First-principles data

formula, space group, method, θD^el [K]
ScIr2AgB2, Cmmm, GGA-PBEsol, 390.8
In2SbTe, P4/mmm, HSE, 211.6